DFT results

## VCr2Rh9 (space group P4/mmm, #123)
r2SCAN meta-GGA results
volume: 13.6 Å³ per atom

## La2Fe2Ag (space group Cmmm, #65)
DFT (PBEsol) results
volume: 21.0 Å³ per atom